First-principles data

DFT (r2SCAN) predicts that SrNbWTe<sub>5</sub> [P-1] has a unit cell volume (Z = 2) of 471.7 Å³.

DFT (LDA) predicts that MoS<sub>3</sub> [Imma] has a unit cell volume of 288.6 Å³ and a number of atoms in the cell of 16.

DFT (r2SCAN) gives Fe<sub>3</sub>Ni<sub>3</sub>Pd<sub>2</sub> [Pmmm] a unit cell volume of 98.40 Å³ and a number of atoms in the cell of 8.

DFT (PBEsol) predicts that Y3AlN4 [R3m] has a unit cell volume (hexagonal axes) of 384.5 Å³ and a number of atoms in the cell of 24.

r²SCAN+rVV10 predicts that MgRhF<sub>6</sub> [C2/m] has a unit cell volume of 192.0 Å³ and a number of atoms in the cell of 16.

DFT (PBEsol) predicts that high-temperature tetragonal NbO(PO<sub>4</sub>) has a unit cell volume of 169.4 Å³ and a number of atoms in the cell of 14.

DFT (r2SCAN) gives CsTi2W8Si20N40 [Pm] a unit cell volume (Z = 1) of 950.0 Å³ and a volume per atom of 13.38 Å³.

hybrid DFT (HSE06) gives MgScHf [I4mm] a unit cell volume of 139.3 Å³, a number of atoms in the cell of 6 and a volume per atom of 23.21 Å³.

DFT (r2SCAN) predicts that Al<sub>5</sub>Ga<sub>3</sub>Sb<sub>4</sub>As<sub>4</sub> [Cm] has a unit cell volume of 849.8 Å³ and a number of atoms in the cell of 32.

r²SCAN+rVV10 predicts that alpha-Ga<sub>2</sub>O<sub>3</sub> [R-3c] has a unit cell volume (hexagonal axes, Z = 6) of 287.3 Å³ and a volume per atom of 9.576 Å³.

HSEsol gives α-TeO2 [P41212] a unit cell volume of 173.2 Å³, a number of atoms in the cell of 12 and a volume per atom of 14.43 Å³.

PET-OMat-S (machine-learned potential) gives LiZrCu<sub>4</sub> [F-43m] a unit cell volume of 335.5 Å³ and a number of atoms in the cell of 24.

DFT (PBEsol) predicts that Mg<sub>3</sub>Pd<sub>4</sub>Al<sub>2</sub> [P-3m1] has a unit cell volume of 137.2 Å³ and a number of formula units Z of 1.

r²SCAN+U gives Ni2PdCl6 [C2/m] a unit cell volume of 393.7 Å³ and a number of formula units Z of 2.

DFT (PBEsol) gives AmI<sub>2</sub> [P2<sub>1</sub>/c] a unit cell volume (Z = 4) of 444.5 Å³.

SevenNet-0 (machine-learned potential) gives Nb<sub>2</sub>C [P-3m1] a unit cell volume (3 atoms) of 42.97 Å³.

DFT (LDA) predicts that Y2RuMg [P4/mmm] has a unit cell volume (Z = 1) of 90.13 Å³.

DFT (LDA) gives FeNi<sub>4</sub>Zn<sub>2</sub>Sn [P4/mmm] (remark: not the ground state) a unit cell volume (Z = 1) of 94.77 Å³ and a volume per atom of 11.85 Å³.

hybrid DFT (HSE06) predicts that Al<sub>5</sub>SiS<sub>4</sub> [I4/m] (remark: doubtful: this method may have relaxed the cell to another structure than the given one) has a unit cell volume (20 atoms) of 368.7 Å³.

PBE+U gives AuVF<sub>4</sub> [Pmmn] a unit cell volume of 219.4 Å³ and a number of atoms in the cell of 12.

r²SCAN+U gives KCdCrF<sub>6</sub> [P-31c] a unit cell volume of 296.1 Å³ and a number of atoms in the cell of 18.

DFT (r2SCAN) predicts that Al3P2Sb [I-4m2] has a unit cell volume (12 atoms) of 278.3 Å³.

DFT (PBEsol) predicts that Sn<sub>3</sub>C<sub>2</sub>Ge [P3m1] has a unit cell volume of 236.0 Å³ and a number of atoms in the cell of 12.

DFT (PBEsol) gives FeCo2Rh [C2/m] a unit cell volume of 92.95 Å³ and a number of formula units Z of 2.